{"compound": "AuNiCaSi2", "space_group": "I-4m2, #119", "method": "r²SCAN", "cell volume (10 atoms) [Å³]": 169.6}
{"compound": "Ta2Se3", "space_group": "P21/m, #11", "method": "r²SCAN", "cell volume (10 atoms) [Å³]": 203.3, "volume per atom [Å³]": 20.33}
{"compound": "Cu7Li9Te8", "space_group": "F-43m, #216", "method": "r2SCAN+rVV10", "cell volume (Z = 4) [Å³]": 1807, "volume per atom [Å³]": 18.82}
{"compound": "TaSbO5", "space_group": "Cmcm, #63", "method": "PET-MAD-S 1.6 (machine-learned potential)", "cell volume [Å³]": 506.9, "number of formula units Z": 4}
{"compound": "PtTiS2Se2", "space_group": "C2/m, #12", "method": "vdW-DF-C09", "cell volume [Å³]": 239.1, "number of atoms in the cell": 12}
{"compound": "SnScCu", "space_group": "P63mc, #186", "method": "LDA", "cell volume [Å³]": 107.6, "number of atoms in the cell": 6, "volume per atom [Å³]": 17.93}
{"compound": "ordered MgS0.25Se0.5Te0.25", "space_group": "I-42m, #121", "method": "PBEsol", "cell volume [Å³]": 428.2, "number of atoms in the cell": 16, "volume per atom [Å³]": 26.76}
{"compound": "NaV4O9", "space_group": "Pc", "method": "r2SCAN+U", "cell volume (Z = 2) [Å³]": 335.4}
{"compound": "monoclinic BiBaO3", "space_group": "C2/m, #12", "method": "MS-PBEl", "cell volume [Å³]": 340.1, "number of formula units Z": 4}
{"compound": "Ag2Se", "space_group": "P6222, #180", "method": "r²SCAN", "cell volume [Å³]": 171.3, "number of atoms in the cell": 9}
{"compound": "K6MoBr12", "space_group": "R-3", "method": "r2SCAN+rVV10", "cell volume (hexagonal axes, Z = 3) [Å³]": 2371}
{"compound": "P2O5", "space_group": "P63/mmc, #194", "method": "HSE06+D3", "cell volume (Z = 2) [Å³]": 208.9}
{"compound": "GaAg2Rh", "space_group": "P4/mmm, #123", "method": "PBEsol", "cell volume (Z = 1) [Å³]": 60.66, "volume per atom [Å³]": 15.17}
{"compound": "Pb5S3SeTe", "space_group": "R3m, #160", "method": "PET-OMat-S (machine-learned potential)", "cell volume (hexagonal axes) [Å³]": 876.1, "number of formula units Z": 3}
{"compound": "TaZrC2", "space_group": "R-3m, #166", "method": "r²SCAN", "cell volume (hexagonal axes, Z = 3) [Å³]": 143.8}
{"compound": "Sc9ZnN10", "space_group": "P-3m1, #164", "method": "r²SCAN", "cell volume [Å³]": 235.8, "number of formula units Z": 1, "volume per atom [Å³]": 11.79}
{"compound": "BiAs7S12", "space_group": "Pm, #6", "method": "r2SCAN+D3(BJ)", "cell volume (20 atoms) [Å³]": 447.7, "volume per atom [Å³]": 22.38}
{"compound": "InPdRu2Sc4", "space_group": "R-3m, #166", "method": "r²SCAN", "cell volume (hexagonal axes) [Å³]": 430.8, "number of formula units Z": 3}
{"compound": "LaLiOSe", "space_group": "P4/nmm", "method": "LDA", "cell volume [Å³]": 142.5, "number of formula units Z": 2}
{"compound": "cubic TiBaO3", "space_group": "Pm-3m, #221", "method": "r²SCAN", "cell volume [Å³]": 63.70, "number of formula units Z": 1}
{"compound": "RhLa", "space_group": "Cmcm, #63", "method": "PBE", "cell volume (8 atoms) [Å³]": 191.4, "volume per atom [Å³]": 23.92}
{"compound": "Zr6Cr3Ir2Pt", "space_group": "Cmmm", "method": "r2SCAN+rVV10", "cell volume (24 atoms) [Å³]": 420.5}
{"compound": "Zr2ULi2S6", "space_group": "C2/m, #12", "method": "r²SCAN", "cell volume [Å³]": 455.4, "number of atoms in the cell": 22}
{"compound": "Mn2Cl5", "space_group": "C2/c, #15", "method": "r2SCAN+U+rVV10", "cell volume (Z = 4) [Å³]": 621.9}
{"compound": "AgTaNbS4", "space_group": "P3m1", "method": "r2SCAN+rVV10", "cell volume [Å³]": 131.0, "number of formula units Z": 1, "volume per atom [Å³]": 18.71}
{"compound": "TiSn2TaS8", "space_group": "P2/m", "method": "optPBE-vdW", "cell volume [Å³]": 273.3, "number of formula units Z": 1}
{"compound": "VSr2O3Cl", "space_group": "P4/nmm, #129", "method": "r²SCAN", "cell volume (14 atoms) [Å³]": 220.4, "volume per atom [Å³]": 15.74}
{"compound": "CaB2O4", "space_group": "I4/m", "method": "PBEsol", "cell volume (14 atoms) [Å³]": 136.9}
{"compound": "V3SiC", "space_group": "Cmcm, #63", "method": "r²SCAN", "cell volume [Å³]": 229.0, "number of atoms in the cell": 20, "volume per atom [Å³]": 11.45}
{"compound": "Mn5Mg3O12", "space_group": "P1, #1", "method": "PBE", "cell volume [Å³]": 198.2, "number of formula units Z": 1}
{"compound": "NbTaC", "space_group": "P3m1, #156", "method": "revTPSS", "cell volume [Å³]": 41.40, "number of atoms in the cell": 3}
{"compound": "Ge4HfSnO8", "space_group": "P2/m, #10", "method": "PBEsol", "cell volume (Z = 1) [Å³]": 199.5, "volume per atom [Å³]": 14.25}